DFT results

In2TeCl (Pmmn) by r²SCAN+rVV10 → nearest neighbours (In–Te) 2.98 Å, nearest neighbours (In–Cl) 2.99 Å
Ni4PtZr (F-43m), at 2.5 gigapascals by r2SCAN → lowest optical phonon at the zone centre (negative if imaginary) 130.3 cm⁻¹
C14H12N4O3 (P-1) by r²SCAN+rVV10 → shear modulus 4.8 GPa, Young's modulus 13.0 GPa, Poisson ratio 0.35, density 1.57 g/cm³, hydrostatic bulk modulus 13.8 GPa, universal anisotropy index 5.5
NaCl-type erbium arsenide by r2SCAN → interband ε2 (3 eV) 9.4, interband ε2 (5 eV) 9.8
InBPAs (Pmm2) by rVV10 → volume 19.8 Å³ per atom
cubic magnesium arsenide (Ia-3), Li on the Mg site, growth conditions most conducive to defect formation by r²SCAN with HSE06 band edges (remark: further charges may be stable) → formation energy with Fermi level at valence band top (charge +1) 1.77 eV, formation energy with Fermi level at valence band top (charge 0) 1.32 eV, formation energy with Fermi level at valence band top (charge -1) 1.54 eV
elpasolite Rb2KScF6 (Fm-3m) by HSE06 → calculated least direct gap 8.68 eV
ZnMg2S3 (P-3m1) by PBEsol on HSE06 bands with spin–orbit coupling → electron mobility at 300 K (mean over directions) 108.8 cm²/(V s), electron mobility at 300 K (in the basal plane) 108.2 cm²/(V s), electron mobility at 300 K (along c) 110.2 cm²/(V s)
BiTeI (bismuth telluroiodide) (P3m1) by HSE06 with spin–orbit coupling → undoped Seebeck coefficient with scattering by density of states (300 K) -370 μV/K, undoped Seebeck coefficient with scattering by density of states (600 K) -255 μV/K, undoped Seebeck coefficient with scattering by density of states (900 K) -204 μV/K
Pu3LiCs4O12 (I4/m) by r²SCAN+U → magnetisation 0.17 T
Ga2BaSiSe6 (P1) by r²SCAN+rVV10 → bulk over shear modulus 1.99, longitudinal sound speed 3.42 km/s, transverse sound speed 1.87 km/s, mean sound speed 2.09 km/s, Debye temperature 209 K, minimum lattice thermal conductivity 0.45 W/(m K)
Bi6PtPd (C2/m) by r²SCAN+rVV10 → states at the Fermi level per eV per atom of its element (Pd 4d) 0.34, states at the Fermi level per eV per atom of its element (Pt 5d) 0.36, states at the Fermi level per eV per atom of its element (Bi 6s) 0.082, states at the Fermi level per eV per atom of its element (Bi 6p) 0.45